PBE+D3(BJ) run on Mo2S3Se (P3m1, No. 156) finished: volume of the conventional unit cell = 107.1 Å³, number of atoms in the cell = 6
rVV10 run on titania (Fd-3m, No. 227) finished: unit cell volume (24 atoms) = 596.9 Å³
EAM (force field) run on Co5Cu2 (Immm, No. 71) finished: cell volume V (14 atoms) = 158.4 Å³
DFT (PBEsol) run on Mn2Pb (P63/mmc) finished: cell volume (Z = 2) = 98.11 Å³